Q: What does r²SCAN give for KAuS [Pmma] (remark: without LO-TO splitting)?
A: The highest Γ-point phonon frequency is 350 cm-1.

Task: estimate the PET-MAD-S 1.6 (machine-learned potential) result for Nb2WCN2 [P3m1] (remark: without LO-TO splitting).
Answer: highest Γ-point phonon frequency 687 cm-1

Task: estimate the PET-MAD-S 1.6 (machine-learned potential) result for antiperovskite MgCNi3 ((001)-plane biaxial strain: +2%, cell clamped out of plane) (remark: without LO-TO splitting).
Answer: highest Γ-point phonon frequency 604 cm-1

Task: estimate the PET-OMat-S (machine-learned potential) result for ZrHfCN [P4/mmm] (remark: without LO-TO splitting).
Answer: highest Γ-point phonon frequency 540 cm-1